{"formula": "CoAsP", "sg": "P2₁, monoclinic", "xc": "DFT-r2SCAN", "elastic stiffness C11 [GPa]": 328, "elastic stiffness C12 [GPa]": 54.7, "elastic stiffness C13 [GPa]": 80.6, "elastic stiffness C22 [GPa]": 394, "elastic stiffness C23 [GPa]": 53.8, "elastic stiffness C33 [GPa]": 324}